Compound & Space group & Case & Theory & Sommerfeld coefficient [mJ/(mol K²)] & experiment \\
\hline
Mg2NbO3 & Immm & on the lattice of Mg2VO3 & PBEsol+DMFT & 12.636 & - \\
SrNi$_{2}$Ga$_{2}$ & Fddd & - & PBEsol+DMFT & 7.015 & - \\
TiNbO$_{4}$ & - & (110) film, about 7 Å thick ({100} on the underlying tetragonal axes), with S for the outermost O & PBEsol+DMFT & 9.144 & - \\
RuCo5Cu2 & Immm & - & PBEsol+DMFT & 133.04 & - \\
Ti$_{2}$VS$_{4}$Te$_{2}$ & P3m1 & - & PBEsol+DMFT & 28.674 & - \\
PdNi$_{2}$Zn$_{3}$ & P4/mmm & - & PBEsol+DMFT & 6.330 & - \\
Hf2Ti2N3 & C2/m & (001) surface, 5.1 Å film & PBEsol+DMFT & 18.676 & - \\
HfTi$_{3}$C$_{3}$Si & R3m & +1% uniaxial strain along [0001] & PBEsol+DMFT & 6.448 & - \\
Na2VS2F & C2/m & +3.38% shear strain between [010] and [100] & PBEsol+DMFT & 11.718 & - \\
La3RhC4 & P-1 & - & PBEsol+DMFT & 4.568 & - \\
MgIrCoAl & F-43m & - & PBEsol+DMFT & 4.860 & - \\
Nb3Au & Pm-3n & - & PBEsol+DMFT & 20.760 & Sommerfeld coefficient 22.84 mJ/(mol K²) (A15) \\
Co$_{2}$AgCu (11-20) surface & R-3m & 5.2 Å film & PBEsol+DMFT & 81.52 & - \\
BaNiPF & P4/nmm & - & PBEsol+DMFT & 3.488 & - \\
V$_{2}$Si & I4/mcm & on the lattice of Ta2Si & PBEsol+DMFT & 12.438 & - \\
RuAl$_{6}$Si$_{2}$ & P-62m & - & PBEsol+DMFT & 6.228 & - \\